Computed values

U2Ti3Si4 [P21/c] by r2SCAN => electrons per atom (filled shells, Si 3p) 2.8, band centre from the Fermi level (filled shells, Si 3p) -2.80 eV
cubic SrLa7 [Fm-3m] by r2SCAN => electrons per atom (filled shells, La 5d) 2.4, band centre from the Fermi level (filled shells, La 5d) -0.81 eV, electrons per atom (filled shells, La 4f) 0.1, band centre from the Fermi level (filled shells, La 4f) -0.53 eV
triclinic Ba4FePu3O12 [P-1] by r2SCAN+U => electrons per atom (filled shells, Pu 5f) 4.8, band centre from the valence band top (filled shells, Pu 5f) -1.67 eV, electrons per atom (filled shells, O 2p) 4.9, band centre from the valence band top (filled shells, O 2p) -2.87 eV
monoclinic K2SnSbH [P21/m] by r2SCAN+rVV10 => electrons per atom (filled shells, K 3p) 6.0, band centre from the valence band top (filled shells, K 3p) -14.97 eV, electrons per atom (filled shells, Sn 5s) 1.6, band centre from the valence band top (filled shells, Sn 5s) -7.11 eV, electrons per atom (filled shells, Sn 5p) 2.7, band centre from the valence band top (filled shells, Sn 5p) -2.74 eV
monoclinic BaMoO3(SeO3) [P21/c] by r2SCAN => electrons per atom (filled shells, O 2p) 4.9, band centre from the valence band top (filled shells, O 2p) -2.34 eV
La2AgSb [P4/mmm] by r2SCAN+rVV10 => electrons per atom (filled shells, Sb 5s) 1.5, band centre from the Fermi level (filled shells, Sb 5s) -9.39 eV, electrons per atom (filled shells, Sb 5p) 3.6, band centre from the Fermi level (filled shells, Sb 5p) -2.59 eV
KHgBC3N3Cl [P21/c] by r2SCAN => electrons per atom (filled shells, K 3p) 6.0, band centre from the valence band top (filled shells, K 3p) -11.14 eV, electrons per atom (filled shells, Hg 5d) 9.9, band centre from the valence band top (filled shells, Hg 5d) -4.92 eV, electrons per atom (filled shells, B 2p) 2.5, band centre from the valence band top (filled shells, B 2p) -4.66 eV
monoclinic K2NaNpCl6 [P21/c] by r2SCAN+U => electrons per atom (filled shells, K 3p) 6.0, band centre from the valence band top (filled shells, K 3p) -13.31 eV, electrons per atom (filled shells, Np 6d) 1.7, electrons per atom (filled shells, Np 5f) 4.2, band centre from the valence band top (filled shells, Np 5f) -0.27 eV, electrons per atom (filled shells, Cl 3p) 5.6
tetragonal Ca2Zn4AlSi3 [P-4m2] by r2SCAN => electrons per atom (filled shells, Zn 3d) 9.9, band centre from the Fermi level (filled shells, Zn 3d) -8.08 eV, electrons per atom (filled shells, Al 3p) 2.8, band centre from the Fermi level (filled shells, Al 3p) -3.74 eV, electrons per atom (filled shells, Si 3p) 4.0, band centre from the Fermi level (filled shells, Si 3p) -3.29 eV
triclinic C16H11Cl3O5 [P-1] by r2SCAN+rVV10 => electrons per atom (filled shells, Cl 3p) 5.1, band centre from the valence band top (filled shells, Cl 3p) -3.23 eV
FeRh3Ga2 [P-3m1] by r2SCAN => electrons per atom (filled shells, Fe 3d) 6.4, band centre from the Fermi level (filled shells, Fe 3d) -4.12 eV, electrons per atom (filled shells, Rh 4d) 8.4, band centre from the Fermi level (filled shells, Rh 4d) -3.26 eV, electrons per atom (filled shells, Ga 4s) 1.1, band centre from the Fermi level (filled shells, Ga 4s) -8.07 eV
hexagonal ordered PtIn0.5Al0.5 [P63/mmc] by r2SCAN => electrons per atom (filled shells, Al 3p) 2.0, band centre from the Fermi level (filled shells, Al 3p) -4.58 eV
orthorhombic Ca2Au3Ga2 [Cmcm] by r2SCAN => electrons per atom (filled shells, Au 5d) 9.7, band centre from the Fermi level (filled shells, Au 5d) -5.06 eV, electrons per atom (filled shells, Ga 4s) 1.4, band centre from the Fermi level (filled shells, Ga 4s) -6.41 eV, electrons per atom (filled shells, Ga 4p) 2.5, band centre from the Fermi level (filled shells, Ga 4p) -3.31 eV
tetragonal TiNbCuAu [P4mm] by r2SCAN => electrons per atom (filled shells, Ti 3d) 2.8, band centre from the Fermi level (filled shells, Ti 3d) -1.94 eV, electrons per atom (filled shells, Nb 4d) 4.4, band centre from the Fermi level (filled shells, Nb 4d) -2.16 eV, electrons per atom (filled shells, Cu 3d) 9.6, band centre from the Fermi level (filled shells, Cu 3d) -3.46 eV
monoclinic NiRhIr2 [C2/m] by r2SCAN => electrons per atom (filled shells, Ni 3d) 8.7, band centre from the Fermi level (filled shells, Ni 3d) -2.17 eV, electrons per atom (filled shells, Rh 4d) 8.2, band centre from the Fermi level (filled shells, Rh 4d) -3.23 eV, electrons per atom (filled shells, Ir 5d) 7.9, band centre from the Fermi level (filled shells, Ir 5d) -3.78 eV
tetragonal La2Cu3AlGe4 [P-4m2] by r2SCAN => electrons per atom (filled shells, La 5d) 2.2, band centre from the Fermi level (filled shells, La 5d) -3.04 eV, electrons per atom (filled shells, La 4f) 0.2, band centre from the Fermi level (filled shells, La 4f) -1.99 eV, electrons per atom (filled shells, Cu 3d) 9.7, band centre from the Fermi level (filled shells, Cu 3d) -3.65 eV
tetragonal Ba2Zn3Ga4Ge [P-4m2] by r2SCAN => electrons per atom (filled shells, Ba 5p) 5.9, band centre from the Fermi level (filled shells, Ba 5p) -13.42 eV, electrons per atom (filled shells, Zn 3d) 10, band centre from the Fermi level (filled shells, Zn 3d) -7.37 eV, electrons per atom (filled shells, Ga 4s) 1.5, band centre from the Fermi level (filled shells, Ga 4s) -5.95 eV
hexagonal ZrP by r2SCAN => electrons per atom (filled shells, Zr 4d) 3.1, band centre from the Fermi level (filled shells, Zr 4d) -3.23 eV, electrons per atom (filled shells, P 3p) 3.8, band centre from the Fermi level (filled shells, P 3p) -3.83 eV
monoclinic Rb3Nb6SBr17 [C2/c] by r2SCAN+rVV10 => electrons per atom (filled shells, Rb 4p) 6.0, band centre from the valence band top (filled shells, Rb 4p) -11.46 eV, electrons per atom (filled shells, Nb 4d) 4.0, electrons per atom (filled shells, S 3p) 4.0, band centre from the valence band top (filled shells, S 3p) -6.76 eV, electrons per atom (filled shells, Br 4p) 5.3
tetragonal Sc3AuAl2 [P4/mmm] by r2SCAN => electrons per atom (filled shells, Sc 3d) 1.9, band centre from the Fermi level (filled shells, Sc 3d) -2.14 eV, electrons per atom (filled shells, Au 5d) 9.6, band centre from the Fermi level (filled shells, Au 5d) -5.36 eV, electrons per atom (filled shells, Al 3p) 2.5, band centre from the Fermi level (filled shells, Al 3p) -2.76 eV
Gd3Mg3CuGa2 [P-62m] by r2SCAN => electrons per atom (filled shells, Ga 4s) 1.3, band centre from the Fermi level (filled shells, Ga 4s) -6.04 eV, electrons per atom (filled shells, Ga 4p) 2.8, band centre from the Fermi level (filled shells, Ga 4p) -1.44 eV
tetragonal LaAgAl3 [I-4m2] by r2SCAN => electrons per atom (filled shells, La 5d) 2.3, band centre from the Fermi level (filled shells, La 5d) -1.98 eV, electrons per atom (filled shells, La 4f) 0.1, band centre from the Fermi level (filled shells, La 4f) -1.59 eV, electrons per atom (filled shells, Ag 4d) 9.7, band centre from the Fermi level (filled shells, Ag 4d) -5.44 eV
orthorhombic AuSO4 [Pbca] by r2SCAN+rVV10 => electrons per atom (filled shells, Au 5d) 9.1, band centre from the valence band top (filled shells, Au 5d) -2.63 eV, electrons per atom (filled shells, S 3p) 1.3, band centre from the valence band top (filled shells, S 3p) -6.35 eV, electrons per atom (filled shells, O 2p) 4.8, band centre from the valence band top (filled shells, O 2p) -3.27 eV
hexagonal Ti2MnSi3 [P63/mmc] by r2SCAN => electrons per atom (filled shells, Ti 3d) 3.0, band centre from the Fermi level (filled shells, Ti 3d) -1.83 eV, electrons per atom (filled shells, Mn 3d) 6.1, band centre from the Fermi level (filled shells, Mn 3d) -1.95 eV, electrons per atom (filled shells, Si 3p) 3.0, band centre from the Fermi level (filled shells, Si 3p) -4.89 eV